{"formula": "Ag2HgGeTe2Se2", "sg": "C2", "case": "(100) surface", "xc": "HSE06, as a correction to r2SCAN+rVV10", "surface IP (HSE06, most stable facet) [eV]": 5.10, "depth of the HSE06 conduction band minimum below the vacuum level [eV]": 4.46}